Simulation summary

The (11-20) surface of HfTaCN (space group R-3m) (6.3 Å film) was studied in PET-MAD-S 1.6 (machine-learned potential), where its surface energy equals 3.16 J m⁻².